First-principles data

Rb$_{4}$OSe (Fddd) by r2SCAN+rVV10 => conduction-band density-of-states effective mass 0.34 m_e, 300 K effective density of conduction-band states N$_{C}$ 4.9e+18 cm^-3, gap to the next-higher conduction band 1.12 eV, effective mass of holes 18 m_e, hole density-of-states effective mass 19 m_e, effective density of states at the valence band edge at 300 K 2.1e+21 cm^-3
Rb2MgSn (Cmcm) by r2SCAN => conduction-band density-of-states effective mass 0.29 m_e, 300 K effective density of conduction-band states N$_{C}$ 3.9e+18 cm^-3, gap to the next-higher conduction band 0.00 eV, effective mass of holes 1.4 m_e, hole density-of-states effective mass 1.8 m_e, effective density of states at the valence band edge at 300 K 5.8e+19 cm^-3
BaAs$_{2}$O$_{6}$ (P6$_{3}$/mcm) by r2SCAN => conduction-band density-of-states effective mass 0.50 m_e, 300 K effective density of conduction-band states N$_{C}$ 8.9e+18 cm^-3, gap to the next-higher conduction band 0.55 eV, effective mass of holes 3.4 m_e, hole density-of-states effective mass 12 m_e, effective density of states at the valence band edge at 300 K 1e+21 cm^-3
K$_{2}$CePuS$_{4}$ (P2/m) by r2SCAN+rVV10 => conduction-band density-of-states effective mass 5.8 m_e, 300 K effective density of conduction-band states N$_{C}$ 3.5e+20 cm^-3, energy of the next same-spin conduction band above the lowest conduction band 0.16 eV, spin splitting between the conduction band edges 0.12 eV, hole density-of-states effective mass 15 m_e, effective density of states at the valence band edge at 300 K 1.4e+21 cm^-3